Within r2SCAN+rVV10, AuAgCl₂ (space group C2/m) is found to have a volume of the conventional unit cell (8 atoms) of 183.7 Å³.

L12 Co₃V was studied in MEAM (force field), where its volume of the conventional unit cell (Z = 1) equals 44.78 Å³ and its volume per atom equals 11.19 Å³.

Nb2VAu9 (space group P-3m1) was studied in hybrid DFT (HSE06), where its volume of the conventional unit cell (12 atoms) equals 214.7 Å³ and its volume per atom equals 17.90 Å³.

Within DFT (r2SCAN), Ho2Pt5Si2 (space group P4/mmm) is found to have a volume of the conventional unit cell (9 atoms) of 152.5 Å³.